First-principles data

crystal; symmetry; method; result
Cs₂Au; Pnma; DFT-PBE; "crystal density 4.80 g/cm³; energy relative to the most stable decomposition products 18 meV per atom; atomization energy per atom 1.69 eV per atom; total DOS at the Fermi energy 1.03 per eV per atom"
LiMgIrO₄; Imma; DFT-r2SCAN; E_form -1.75 eV per atom